Computed values

## melt-quenched amorphous (SiO2)0.732(Al2O3)0.093(SrO)0.175
r2SCAN+rVV10 results
remark: a learned potential made the glass
mass per unit volume: 2.753 g/cm^3
E: 61.726 GPa
average number of nearest neighbors per cation: 4.433
mean bond length ⟨d⟩: 1.887 Å
E_form: -3.081 eV atom⁻¹

## Sr2UCu2S5 [C2/m], +3% uniaxial strain along [001], other dimensions held
LDA results
net magnetization: 0.2 μB per atom